[r²SCAN+rVV10] Ga31ISb16Sn8TcTe7 (11-1) (Cm, no. 8) (remark: may be polar): surface energy = 0.63 J/m2
[r²SCAN+rVV10] K3Os(SO2)(CN)4·H2O (010) (P-1, no. 2), top layer ONH, then H: surface energy = 0.24 J/m2